According to HSE06 + SOC, conduction-band electrons in Sr2PN3 (Cmce) has a maximum S²σ/τ at room temperature for abs(S) ≥ 100 μV/K of 7.1 ×10¹⁰ W/(m K² s).
At the DFT-r2SCAN level, Ta3NbMo8 (Immm) shows a theoretical Eg^SOC of 0.00 eV.
At the r2SCAN+rVV10 level, CuAsS2 (Pnma) (at a temperature of 300 K) shows a lattice thermal conductivity along the a axis within a single 100 nm grain of 2.1 W/m·K, an intragrain lattice thermal conductivity along b for a grain size of 100 nm of 2.8 W/m·K and a phonon thermal conductivity in the c direction inside one 100 nm grain of 1.0 W/m·K.
At the r2SCAN+rVV10 level, BaCoZnP (P4/nmm) shows a width of the photon-energy range with hyperbolic dispersion of 0.00 eV and a mean interband ε″ (800–2500 nm) of 28.
According to r2SCAN+rVV10, RbAuBr4 (rubidium tetrabromoaurate) (P21/c) (at a temperature of 300 K) has a frequency ω at which the normalized cumulative κL of 100 nm grains reaches 50% of 21 cm⁻¹ and a frequency ω at which the normalized cumulative κL of 100 nm grains reaches 90% of 52 cm⁻¹.
At the DFT-HSE06 level, K2P3 (Fddd) shows a theoretical E_gap of 1.65 eV.
According to DFT-r2SCAN, Mn2IrGa (P4/mmm) has a theoretical E_gap of 0.00 eV.
At the DFT-r2SCAN level, Hf3MoRu2 (P4/mmm) shows a shear modulus G of 88.5 GPa, a Young's modulus (Y) of 231 GPa, a Poisson's coefficient ν of 0.30, a density of 13.4 g/cm^3, a hydrostatic bulk modulus of 194 GPa and an AU of 0.11.